Formula  Theory  Minimum interfacial distance [angstrom]  Interface dipole [eV]
BeTe(110) covered by Al(110)  r2SCAN+rVV10  2.48  -0.229